DFT results

## Hf4CuGeC2 (#187)
PET-OMAD-S (machine-learned potential) results
remark: without LO-TO splitting
ω_max(Γ): 584 cm-1

## Ga6PAs5 (#146)
GFN1-xTB (tight binding) results
remark: without LO-TO splitting
ω_max(Γ): 297 cm-1